Calculated properties

r2SCAN run on YRh2Si (space group Cmcm, #63) finished: yttrium 4d occupation number per atom = 1.9, centre of gravity of the occupied Y 4d states with respect to the Fermi energy = -2.61 eV, rhodium 4d occupation number per atom = 8.4, centre of gravity of the occupied Rh 4d states with respect to the Fermi energy = -2.86 eV, silicon 3p occupation number per atom = 2.7, centre of gravity of the occupied Si 3p states with respect to the Fermi energy = -3.90 eV
r2SCAN run on La4FeAl (space group P-1) finished: V_zz at the Fe nucleus = 1.56 ×10²¹ V/m², quadrupole asymmetry parameter for iron = 0.82, V_zz at the Al nucleus = -1.14 ×10²¹ V/m², quadrupole asymmetry parameter for aluminum = 0.13, size of the Al NMR quadrupolar coupling C_Q = 4.05 MHz, Al NQR frequency ν_NQR (highest line) = 1.21 MHz
r2SCAN run on La10Si8O3 (space group P6/mmm, #191) finished: bulk elastic modulus = 84 GPa
r2SCAN+rVV10 run on Ba6PSe2I3 (space group C2/m, #12) finished: DOS at E_F with SOC = 0.40 per eV per atom
r2SCAN run on ScRhAu4 (space group C2/m, #12) finished: electronic DOS at the Fermi energy = 0.54 per eV per atom
HSE06 run on HfReSe2Te2 (space group P-6m2) finished: calculated band-gap energy = 0.00 eV
HSE06 run on MnPdTe (space group R3m, #160) finished: magnetic moment = 0.00 Bohr magnetons per atom
r2SCAN run on AgTi2S4 (space group Fd-3m, #227) finished: G-modulus = 25.2 GPa, E = 69.1 GPa, transverse contraction ratio = 0.37, density ρ = 4.02 g/cm^3, bulk modulus = 87.1 GPa, A_U = 0.50
r2SCAN run on LaAg2O4 (space group C2/c, #15) finished: magnetic moment = 0.00 Bohr magnetons per atom
WC run on (110) NbMo surface (space group Pm-3m, #221), 11.3 Å film finished: WF = 4.16 eV
r2SCAN run on ordered PdIn0.5Al0.5 (space group Fm-3m, #225) finished: average formation energy E_f for a vacancy set = 0.20 eV
r2SCAN+rVV10 run on ThHTeI (space group R3m, #160), at 600 K finished: single-grain lattice thermal conductivity κ_l (a axis, 100 nm grain) = 3.0 W m⁻¹ K⁻¹, grain-interior phonon thermal conductivity parallel to b at 100 nm grain size = 3.0 W m⁻¹ K⁻¹, c-axis κ_ph within one 100 nm crystallite = 0.42 W m⁻¹ K⁻¹
HSE06 run on (11-1) Cu2Ga2Te3S surface (space group C2, #5), outermost layer GaTe, subsurface Te, from the bulk band edges finished: CBM depth below vacuum = 3.89 eV
PBEsol run on Sr2AuCu (space group P2_1/m, #11) finished: atomic volume = 27.7 Å3/atom
SCAN run on Mg2ZrTiO6 (space group R3, #146), 1 + 1 superlattice (remark: doubtful) finished: electron effective mass m* = 2.46 mₑ
r2SCAN+rVV10 run on Sr2ScO3I (space group P4/nmm) finished: size of the I NMR quadrupolar coupling C_Q = 97.6 MHz, I NQR frequency ν_NQR (highest line) = 29.3 MHz
r2SCAN run on CsSrScI6 (space group P312) finished: atomic volume = 52.7 Å3/atom
HISS run on ZnAl4Sb4S (space group R3m, #160), +2.25% shear strain between [0001] and [1-100] finished: calculated band-gap energy = 1.37 eV
r2SCAN run on Ru3Rh3Pt (space group P6_3/m, #176) finished: worst-axis ρ_0λ = 14.4 ×10⁻¹⁶ Ω m²
r2SCAN run on BaSr2RhO5 (space group Immm, #71) finished: bulk elastic modulus = 118 GPa
r2SCAN run on (110) Mg4TiN4 surface (space group Cmcm, #63) finished: surface IP = 3.55 eV
PET-OMAD-S (machine-learned potential) run on NbInGa (space group Cmcm, #63) finished: lowest optical phonon frequency at Γ (imaginary shown as negative) = 73.80 cm-1
r2SCAN+rVV10 run on C8H3B2Br4MnO3 (space group P-1, #2) finished: hole effective mass at 6° from the a axis = 27 mₑ, m_h* (11° from b*) = 44 mₑ
r2SCAN run on Sr2RhPt3Zn4 (space group P-4m2) finished: ħω_p (intraband, unscreened) = 3.79 eV, minimum unscreened plasma energy over polarizations = 2.69 eV, lowest plasmon excitation energy = 10.58 eV, −Re(ε)/Im(ε) at a wavelength of 633 nm = 0.36, absorptance averaged over the solar spectrum in the opaque limit = 40 %, visible light transmission (VLT) through a 10 nm film = 27 %
G0W0+BSE run on C7H7NO3S (space group P-1, #2) finished: ground-state direct-exciton binding energy = 1.993 eV, lowest bright exciton energy = 3.361 eV
CAM-B3LYP+SOC run on ordered Ba0.25Ca0.75Te (space group P4/mmm, #123) finished: lowest optical phonon frequency at Γ (imaginary shown as negative) = 37.77 cm-1
MACE-MPA-0 (machine-learned potential) run on CoNi2Pd (space group P4/mmm, #123), +1% biaxial strain in the (001) plane finished: atomic volume = 12.3 Å3/atom
r2SCAN run on YVB4 (space group P6/mmm), (10-12) surface finished: surface energy σ = 2.30 J m⁻²
HSE06 run on (11-20) FrZnBi surface (space group P-6m2, #187), 9.4 Å film finished: calculated band-gap energy = 1.15 eV
Stillinger-Weber (force field) run on Hg3Se2Te (space group P3m1, #156) finished: G_VRH = 16.50 GPa, E_Hill = 44.37 GPa, elastic stiffness constant C11 = 70.58 GPa, elastic stiffness constant C12 = 36.43 GPa, elastic stiffness constant C13 = 34.40 GPa, elastic stiffness constant C33 = 75.53 GPa
r2SCAN+rVV10 run on HfTe5 (space group Cmcm, #63) finished: absorptive part of the interband relative permittivity at 0.5 eV = 44, absorptive part of the interband relative permittivity at 0.75 eV = 43, absorptive part of the interband relative permittivity at 1 eV = 28, absorptive part of the interband relative permittivity at 1.25 eV = 20, absorptive part of the interband relative permittivity at 1.5 eV = 23, absorptive part of the interband relative permittivity at 2 eV = 8.7
r2SCAN run on C15 LuRh2 (space group Fd-3m, #227) finished: distance between nearest rhodium atoms = 2.62 Å, Lu–Rh nearest-neighbor distance = 3.07 Å